{"compound": "monoclinic KRb3Zn2Se4", "space_group": "Cm", "method": "PBEsol", "unit cell volume (20 atoms) [Å³]": 615.3}
{"compound": "trigonal PbB2O3F2", "space_group": "P31m", "method": "SCAN+rVV10", "unit cell volume (8 atoms) [Å³]": 81.42}
{"compound": "orthorhombic Ba3ZrRuSnO9", "space_group": "Amm2", "method": "PBE", "unit cell volume (30 atoms) [Å³]": 428.0, "volume per atom [Å³]": 14.27}
{"compound": "Sc2YN3", "space_group": "I4/mmm", "method": "PBEsol", "unit cell volume (12 atoms) [Å³]": 147.8}
{"compound": "rhombohedral Nb2Ni3Si", "space_group": "R-3m", "method": "r2SCAN", "unit cell volume (hexagonal axes, Z = 3) [Å³]": 232.4}
{"compound": "orthorhombic Ga3AlP2Sb2", "space_group": "Pmm2", "method": "PBE", "unit cell volume [Å³]": 201.3, "number of atoms in the cell": 8}
{"compound": "Na3Mg2SbS6", "space_group": "C2/m", "method": "r2SCAN", "unit cell volume (Z = 2) [Å³]": 482.2, "volume per atom [Å³]": 20.09}
{"compound": "BaCa2SrNb2O9", "space_group": "P-3m1", "method": "r2SCAN+D3(BJ)", "unit cell volume [Å³]": 232.8, "number of atoms in the cell": 15}
{"compound": "orthorhombic CsRb2AgF4", "space_group": "Imm2", "method": "PBE0", "unit cell volume [Å³]": 364.4, "number of formula units Z": 2}
{"compound": "tetragonal ZrSnSe4", "space_group": "I-4", "method": "PBEsol", "unit cell volume [Å³]": 361.5, "number of atoms in the cell": 12}
{"compound": "tetragonal Rb2ZnH4", "space_group": "I4/mmm", "method": "PET-MAD-S 1.6 (machine-learned potential)", "unit cell volume [Å³]": 222.5, "number of formula units Z": 2}
{"compound": "hexagonal tantalum mononitride", "space_group": "P63/mmc", "method": "LAK", "unit cell volume (Z = 2) [Å³]": 44.26}
{"compound": "Ga2AlSbAs2", "space_group": "Imm2", "method": "MACE-MPA-0 (machine-learned potential)", "unit cell volume (12 atoms) [Å³]": 306.5}
{"compound": "monoclinic Li2Fe(SO4)2", "method": "r2SCAN", "unit cell volume [Å³]": 304.2, "number of atoms in the cell": 26, "volume per atom [Å³]": 11.70}
{"compound": "cubic NbIr2Al", "space_group": "Fm-3m", "method": "PET-MAD-S 1.6 (machine-learned potential)", "unit cell volume [Å³]": 244.9, "number of formula units Z": 4}
{"compound": "1T-niobium disulphide", "method": "rVV10", "unit cell volume (Z = 1) [Å³]": 59.78}
{"compound": "tetragonal Co4AgGa5", "space_group": "P4/mmm", "method": "r2SCAN", "unit cell volume (Z = 1) [Å³]": 126.6, "volume per atom [Å³]": 12.66}
{"compound": "tetragonal Pd5SnP", "space_group": "P4/mmm", "method": "PBEsol", "unit cell volume [Å³]": 106.9, "number of atoms in the cell": 7}
{"compound": "monoclinic Li2GaScO4", "space_group": "P2/m", "method": "r2SCAN+D3(BJ)", "unit cell volume (8 atoms) [Å³]": 74.46, "volume per atom [Å³]": 9.308}
{"compound": "orthorhombic BaRu2O5", "space_group": "Cmmm", "method": "r2SCAN", "unit cell volume (16 atoms) [Å³]": 197.8}
{"compound": "monoclinic KTlYInSe4", "space_group": "P2/m", "method": "r2SCAN", "unit cell volume (8 atoms) [Å³]": 227.7}
{"compound": "monoclinic SrGeV2O8", "space_group": "C2/m", "method": "PET-OMAD-S (machine-learned potential)", "unit cell volume [Å³]": 330.0, "number of formula units Z": 2, "volume per atom [Å³]": 13.75}
{"compound": "cubic Rb2LiPBr6", "space_group": "Fm-3m", "method": "r2SCAN+rVV10", "unit cell volume (40 atoms) [Å³]": 1158}
{"compound": "monoclinic Mg4TaNbN6", "space_group": "Cm", "method": "PBEsol", "unit cell volume [Å³]": 313.8, "number of atoms in the cell": 24}